Simulation summary

formula & symmetry & method & result \\
\hline
CuCd2AlTe4 & I-4, No. 82 & r2SCAN+rVV10 & volume 30.5 Å³/atom \\
InP2N4 & P-62m, No. 189 & HSE06 & net moment 0.00 μB/atom \\
Cs2AuBi & Cmcm, No. 63 & HSE06 & calculated band gap 0.90 eV \\
CoCr2TiO6 & R3, No. 146 & r2SCAN+U & energy above hull 56 meV/atom; density 5.09 g/cm³ \\